Simulation summary

With SevenNet-l3i5 (machine-learned potential), we obtain for BaMn₂OP₂ (space group P4/mmm, tetragonal) a cell volume (Z = 1) of 103.6 Å³. Calculations on LiS₂Sb (space group C2/c, monoclinic) with r²SCAN+rVV10 yield a cell volume (Z = 4) of 335.8 Å³. With DFT-PBE, we obtain for Cu2InAlO4 (space group P-3m1) a cell volume of 97.77 Å³ and a number of atoms in the cell of 8. Calculations on Cd₃S₂Se₃TeZn₃ (space group P31m, trigonal) with PET-OMAD-S (machine-learned potential) yield a cell volume (Z = 1) of 299.0 Å³ and a volume per atom of 24.91 Å³.